Computed values

formula & space group & system & theory & result \\
\hline
VPd5Pt6 & #65 & - & r2SCAN & energy above hull 0.0 meV/atom; cohesive energy 5.16 eV/atom; states at Fermi level 1.13 per eV per atom; unenhanced Sommerfeld coefficient 31.9 mJ/(mol K²); density 16.34 g/cm³; formation energy with spin-orbit coupling -0.217 eV/atom \\
Ir2CoNi & #119 & (100) slab, t_film = 3.6 Å & PBEsol+DMFT & electronic heat capacity coefficient γ 46.96 mJ/(mol K²) \\
Au2CuGa & Fm-3m & - & r2SCAN & energy above hull 55 meV/atom; cohesive energy 3.48 eV/atom; states at Fermi level 0.27 per eV per atom; unenhanced Sommerfeld coefficient 2.48 mJ/(mol K²); density 14.22 g/cm³; formation energy with spin-orbit coupling -0.090 eV/atom \\
ZrNi4Pt & F-43m & - & a learned potential, harmonic, at constant volume, without any electrons' part, on a structure that the potential relaxed and DFT didn't & harmonic heat capacity at 298 K by a learned potential 138.6 J/(mol K) \\